[r²SCAN] La4MgRu [F-43m]: number of electrons per f.u. not assigned to any atom = 0.12
[r²SCAN] tetragonal MoSc8 [I4/mmm, #139]: number of electrons per f.u. not assigned to any atom = 0.45
[r²SCAN] hexagonal Hf2ScZr3 [P-62m, #189]: number of electrons per f.u. not assigned to any atom = 0.09
[r²SCAN] YMg5 [P6/mmm]: number of electrons per f.u. not assigned to any atom = 4.89
[r²SCAN] hexagonal AgMg4Y [P-62m, #189]: number of electrons per f.u. not assigned to any atom = 0.15
[r²SCAN] Y12Co6Si [Im-3]: number of electrons per f.u. not assigned to any atom = 1.45
[r²SCAN] cubic Dy6Zn23 [Fm-3m, #225]: number of electrons per f.u. not assigned to any atom = 0.25
[r²SCAN] cubic Er4InRh [F-43m, #216]: number of electrons per f.u. not assigned to any atom = 0.02